First-principles data

crystal; space group; theory; result
CaHgUBr6; P-31c; HSE06; calculated Eg^dir 1.85 eV
MnRh14Cu; P4/mmm; r2SCAN; formation enthalpy -0.03 eV atom⁻¹